DFT results

## rhombohedral Be4ZnTe5 (R3m)
r2SCAN+rVV10 results
volume of the unit cell (hexagonal axes, 30 atoms): 705.9 Å³

## CaY6Nb6O18 (R-3)
r²SCAN results
volume of the unit cell (hexagonal axes): 1317 Å³
number of formula units Z: 3
volume per atom: 14.16 Å³

## tetragonal GaZn2AgSe4 (I-42m)
r²SCAN results
volume of the unit cell: 380.2 Å³
number of atoms in the cell: 16

## cubic Ta2In2SrBa3O12 (Pn-3m)
r²SCAN results
volume of the unit cell: 566.0 Å³
number of formula units Z: 2

## orthorhombic AlIn5As4Sb2 (Pmm2)
PET-OMat-S (machine-learned potential) results
volume of the unit cell (Z = 1): 368.9 Å³

## monoclinic Cd3ZnMn3Sc2 (Cm)
r2SCAN+rVV10 results
volume of the unit cell (Z = 2): 289.5 Å³

## rhombohedral AlSrB2O6 (R-3)
MACE-MPA-0 (machine-learned potential) results
volume of the unit cell (hexagonal axes, 30 atoms): 344.0 Å³

## HgCd3Te4 (Amm2)
r²SCAN results
volume of the unit cell (16 atoms): 565.0 Å³

## MgZr2I6 (P-3m1)
r2SCAN+rVV10 results
volume of the unit cell: 285.6 Å³
number of formula units Z: 1

## triclinic In2HgZnF10 (P-1)
GGA-PBEsol results
volume of the unit cell: 206.7 Å³
number of atoms in the cell: 14

## monoclinic Si2Ge2SSe7 (Cm)
vdW-DF-cx results
volume of the unit cell: 528.6 Å³
number of atoms in the cell: 24
volume per atom: 22.02 Å³

## tetragonal PtRhRu2 (P4mm)
PET-MAD-S 1.6 (machine-learned potential) results
volume of the unit cell (4 atoms): 55.95 Å³

## monoclinic Zr2Na5F13 (C2/m)
r2SCAN+rVV10 results
volume of the unit cell: 519.2 Å³
number of atoms in the cell: 40

## tetragonal AlGaSb2 (P-4m2)
PET-OMat-S (machine-learned potential) results
volume of the unit cell: 120.6 Å³
number of atoms in the cell: 4

## rhombohedral Zn3Hg2S2Te3 (R3m)
N12 results
volume of the unit cell (hexagonal axes, 30 atoms): 815.9 Å³

## triclinic Zr7S12 (P-1)
r²SCAN results
volume of the unit cell (38 atoms): 839.8 Å³

## CaSiO3 (Pbca)
r²SCAN results
volume of the unit cell (Z = 16): 1010 Å³

## hexagonal ReSeTe (P-6m2)
PBE+D3(BJ) results
volume of the unit cell: 129.6 Å³
number of formula units Z: 2
volume per atom: 21.60 Å³

## orthorhombic lead(IV) sulfide (PbS2) (Pnnm)
MACE-MPA-0 (machine-learned potential) results
volume of the unit cell: 171.3 Å³
number of atoms in the cell: 6

## hexagonal AgGdGe (P-62m)
HSEsol results
volume of the unit cell: 184.8 Å³
number of formula units Z: 3

## orthorhombic Ba5Sb2Te (Pnma)
r2SCAN+rVV10 results
volume of the unit cell (32 atoms): 1358 Å³
volume per atom: 42.45 Å³

## orthorhombic Pt3CoRu2V2 (Fmmm)
r²SCAN results
volume of the unit cell: 433.2 Å³
number of atoms in the cell: 32

## CdO (P63mc)
SevenNet-l3i5 (machine-learned potential) results
volume of the unit cell (12 atoms): 205.6 Å³

## hexagonal SnPtBa (P-6m2)
LAK results
volume of the unit cell: 94.75 Å³
number of formula units Z: 1